DFT results

r²SCAN+rVV10 predicts that P63/mmc Mg(0001) on I-42d AgInS2(110) has a d_min (film–substrate) of 2.45 Å and a dipole-induced potential shift at the interface of -0.901 eV. r²SCAN+rVV10 predicts that BaMg2As2(0001) with a TiTc(111) overlayer has a d_min (film–substrate) of 2.63 Å and a dipole-induced potential shift at the interface of 1.41 eV. r²SCAN+rVV10 gives B6P(10-11) with a TiN(100) overlayer a d_min (film–substrate) of 2.23 Å and a dipole-induced potential shift at the interface of -3.12 eV. r²SCAN+rVV10 predicts that P-3m1 TiSe2(0001) on I4/mmm Na4OI2(001) has a d_min (film–substrate) of 3.54 Å and a dipole-induced potential shift at the interface of 0.882 eV. r²SCAN+rVV10 predicts that cubic ZnS(100) with a NbIr3(100) overlayer, fit 2 has a d_min (film–substrate) of 2.40 Å and a dipole-induced potential shift at the interface of -1.22 eV. r²SCAN+rVV10 predicts that Cmcm ZrSi2(010) on C2/c Li3TaO4(001) has a d_min (film–substrate) of 2.14 Å. r²SCAN+rVV10 gives SiO2(101) (P4_12_12) with a HfS2(0001) overlayer a d_min (film–substrate) of 1.93 Å and a dipole-induced potential shift at the interface of -1.76 eV. r²SCAN+rVV10 predicts that BaAl2O4(0001) with a Sb2Te(0001) overlayer has a d_min (film–substrate) of 2.82 Å and a dipole-induced potential shift at the interface of -0.01 eV. r²SCAN+rVV10 gives I4/m Nb5Te4(110) on Pnma GdGaO3(001) a d_min (film–substrate) of 1.96 Å and a dipole-induced potential shift at the interface of -0.176 eV. r²SCAN+rVV10 predicts that CaTa4O11(11-20) with a CaAg(001) overlayer has a d_min (film–substrate) of 2.20 Å and a dipole-induced potential shift at the interface of -1.69 eV. r²SCAN+rVV10 predicts that PbSe(100) with a Ti5Si4(001) overlayer has a d_min (film–substrate) of 2.52 Å. r²SCAN+rVV10 gives Y2MoO6(100) with a ZrSiS(001) overlayer a d_min (film–substrate) of 2.19 Å and a dipole-induced potential shift at the interface of 0.64 eV. r²SCAN+rVV10 gives cubic LaAlO3(110) with a RuO2(100) overlayer a d_min (film–substrate) of 1.92 Å and a dipole-induced potential shift at the interface of 0.71 eV. r²SCAN+rVV10 predicts that Aea2 Si2CN4(100) on P41212 SiO2(100) has a d_min (film–substrate) of 1.63 Å. r²SCAN+rVV10 predicts that Ge2Sb2Te5(0001) with a ZrB12(100) overlayer has a d_min (film–substrate) of 2.27 Å and a dipole-induced potential shift at the interface of -0.309 eV. r²SCAN+rVV10 predicts that AgI(100) with a Ti3InN(100) overlayer has a d_min (film–substrate) of 2.72 Å and a dipole-induced potential shift at the interface of -0.78 eV. r²SCAN+rVV10 gives Ge(111) with a SrPd5(0001) overlayer a d_min (film–substrate) of 2.35 Å and a dipole-induced potential shift at the interface of 0.44 eV. r²SCAN+rVV10 gives P63/mmc Tm(10-10) on Pmn21 Cu2CdSiSe4(110) a d_min (film–substrate) of 2.68 Å and a dipole-induced potential shift at the interface of -0.49 eV. r²SCAN+rVV10 gives ZnSe(110) with a Mo3Ga(110) overlayer a d_min (film–substrate) of 2.52 Å and a dipole-induced potential shift at the interface of -0.65 eV. r²SCAN+rVV10 gives La2Hf2O7(110) with a Co2MnSn(110) overlayer a d_min (film–substrate) of 1.90 Å and a dipole-induced potential shift at the interface of 1.43 eV. r²SCAN+rVV10 gives Pm-3m SrTl(110) on I-42d CuAlS2(101) a d_min (film–substrate) of 2.79 Å and a dipole-induced potential shift at the interface of -1.79 eV. r²SCAN+rVV10 predicts that HgCdO2(100) with an AuSn4(110) overlayer has a d_min (film–substrate) of 2.16 Å and a dipole-induced potential shift at the interface of -0.177 eV. r²SCAN+rVV10 gives NbP(001) with a Ru(0001) overlayer a d_min (film–substrate) of 2.57 Å. r²SCAN+rVV10 gives rhombohedral BaTiO3(11-20) with a ZrAl3(101) overlayer a d_min (film–substrate) of 1.81 Å and a dipole-induced potential shift at the interface of 0.62 eV. r²SCAN+rVV10 predicts that tetragonal PbTiO3(100) with a Sn(110) overlayer has a d_min (film–substrate) of 2.13 Å and a dipole-induced potential shift at the interface of 0.33 eV. r²SCAN+rVV10 predicts that YF3(010) with a Ti3AlC(100) overlayer has a d_min (film–substrate) of 2.11 Å and a dipole-induced potential shift at the interface of 0.355 eV. r²SCAN+rVV10 gives Cs2HgO2(001) with a hexagonal YSi2(10-10) overlayer a d_min (film–substrate) of 3.62 Å and a dipole-induced potential shift at the interface of 1.79 eV. r²SCAN+rVV10 gives R-3m Y2C(0001) on Fm-3m PbSe(111), fit 4 a d_min (film–substrate) of 2.78 Å and a dipole-induced potential shift at the interface of 0.454 eV. r²SCAN+rVV10 gives Bi2S3(100) with a Co2FeAl(110) overlayer a d_min (film–substrate) of 2.18 Å. r²SCAN+rVV10 predicts that ZnGa2O4(100) with a RuAl(100) overlayer, fit 2 has a d_min (film–substrate) of 1.96 Å and a dipole-induced potential shift at the interface of -0.666 eV. r²SCAN+rVV10 predicts that BiSe2(100) with a PtAl(110) overlayer has a d_min (film–substrate) of 2.43 Å and a dipole-induced potential shift at the interface of -0.12 eV. r²SCAN+rVV10 predicts that B4C(010) with a Mo2GaC(0001) overlayer has a d_min (film–substrate) of 2.00 Å and a dipole-induced potential shift at the interface of 0.180 eV.